Simulation summary

According to r2SCAN, ZnInGaAs2S [Cm] has a formation energy of -0.54 eV per atom.